SrAu [P2₁/m] by r²SCAN → unit cell volume (Z = 20) 1176 Å³
Pd8Ga2Ge [C2/m] by r²SCAN → unit cell volume (22 atoms) 333.5 Å³
Ga2Al2P3As [Fmm2] by GGA-PBEsol → volume of the unit cell 668.1 Å³, number of formula units Z 4
Sn3Sc2Se6 [P-31m] by MACE-MPA-0 (machine-learned potential) → unit-cell volume 305.1 Å³, number of formula units Z 1
TlTe (thallium monotelluride) [I4/mcm] by GGA-PBE → cell volume V (32 atoms) 1095 Å³
BaSrTiF₆ [P4/nmm] by r2SCAN+U → volume of the unit cell (18 atoms) 297.0 Å³
HfW₃C₂ [P6₃/mmc] by GGA-PBEsol → unit cell volume (12 atoms) 158.1 Å³, volume per atom 13.17 Å³
LuIr2 [Fd-3m] by rev-vdW-DF2 → unit cell volume 417.6 Å³, number of atoms in the cell 24, volume per atom 17.40 Å³
Ti₈Ni₉Ge₂ [P6̄m2] by r²SCAN → unit cell volume 249.3 Å³, number of formula units Z 1
SnPtTe₄ [Imma] by GGA-PBEsol → volume of the unit cell (24 atoms) 728.0 Å³
B2 CuTi [Pm-3m] by GGA-PBE → unit cell volume (2 atoms) 29.22 Å³, volume per atom 14.61 Å³
SrTa₂O₆ (strontium metatantalate) [C2/m] by GGA-PBEsol → conventional cell volume (18 atoms) 262.2 Å³
cubic double perovskite Ba₂ScTaO₆ by PET-OMat-S (machine-learned potential) → unit cell volume 574.9 Å³, number of atoms in the cell 40
Ti₃Au [P4/mmm] by GGA-PBEsol → unit cell volume 66.00 Å³, number of formula units Z 1, volume per atom 16.50 Å³
Ce₂O₂S [P3̄m1] by PET-OMat-S (machine-learned potential) → unit-cell volume (Z = 1) 92.05 Å³
InAl₂As₃ [Pmn2₁] by r2SCAN+rVV10 → volume of the conventional unit cell (Z = 6) 878.8 Å³
SrPd [P2₁/m] by PET-MAD-S 1.6 (machine-learned potential) → volume of the conventional unit cell 108.9 Å³, number of atoms in the cell 4
Cr3C2 [Cmcm] by PET-OMat-S (machine-learned potential) → unit cell volume (Z = 4) 178.8 Å³
Hf₃Ta₂C₃N₂ [I4/mmm] by HSE06 → cell volume (20 atoms) 230.6 Å³
Hf₂PtGe₂ [C2/m] by SevenNet-0 (machine-learned potential) → volume of the unit cell 361.5 Å³, number of atoms in the cell 20
GaB₇N₈ [P3m1] by GGA-PBEsol → cell volume V (Z = 1) 104.1 Å³
Be2Pb2SSe3 [P3m1] by MACE-MPA-0 (machine-learned potential) → volume of the unit cell 203.9 Å³, number of formula units Z 1, volume per atom 25.48 Å³
Zr₂CSi [Pmmn] by GGA-PBE → unit cell volume (Z = 2) 130.2 Å³, volume per atom 16.27 Å³
Hf₂VSe₄Te₂ [C2/m] by r2SCAN+D3(BJ) → unit-cell volume (Z = 2) 454.3 Å³, volume per atom 25.24 Å³